Q: What does HISS give for rhombohedral Ga4Al3P7 (No. 160)?
A: The cell volume (hexagonal axes) is 845.8 Å³, the number of formula units Z is 3 and the volume per atom is 20.14 Å³.

Q: What does Stillinger-Weber (force field) give for trigonal CdZn2S3 (No. 156)?
A: The unit cell volume is 256.2 Å³, the number of atoms in the cell is 12 and the volume per atom is 21.35 Å³.

Task: estimate the r²SCANh result for tetragonal AlSbO4 (No. 113).
Answer: unit cell volume 121.4 Å³ and number of atoms in the cell 12

Task: estimate the r²SCAN result for LiMoCl6 (R-3).
Answer: unit cell volume (hexagonal axes, 24 atoms) 551.6 Å³